When NbS2 (P63mc) is calculated with r2SCAN+rVV10, the unit cell volume (12 atoms) is 235.9 Å³.
We ran PET-OMat-S (machine-learned potential) on YZn4Ga (Cmmm) and found that its unit cell volume (Z = 2) is 210.1 Å³.
When Cs2AuCuSe2 (C2/m) is calculated with PBEsol, the volume of the conventional unit cell is 442.1 Å³ and the number of formula units Z is 2.
We ran PBEsol on Ti2MnFePt2Al2 (P-4m2) and found that its cell volume V (8 atoms) is 107.5 Å³ and its volume per atom is 13.43 Å³.
When CsLi3Cl4 (Cmmm) is calculated with HISS+SOC, the unit-cell volume is 374.2 Å³, the number of atoms in the cell is 16 and the volume per atom is 23.39 Å³.
We ran PBE0 on RbF3 (C2/m) and found that its volume of the conventional unit cell is 349.3 Å³ and its number of atoms in the cell is 16.
When ZrMnIn3 (P2/m) is calculated with r2SCAN (remark: not the ground state), the cell volume V (Z = 2) is 211.9 Å³.
When TaPtAl (I4mm) is calculated with r2SCAN, the unit cell volume (Z = 2) is 92.99 Å³.